| Crystal | Space group | Theory | Remark | Result |
|---|---|---|---|---|
| Cr3Co2CP | Fd-3m, cubic | r²SCAN | - | largest atomic moment 1.96 μB; magnetisation 0.08 T; size of the spin polarisation at Fermi level 85 %; lead of parallel spins over the best other order -43 meV per magnetic atom |
| GdBi11O12(SO3)6 | P1, triclinic | r²SCAN | the magnetic order is undecided | largest atomic moment 6.88 μB; magnetisation 0.12 T; lead of parallel spins over the best other order 0.0 meV per magnetic atom |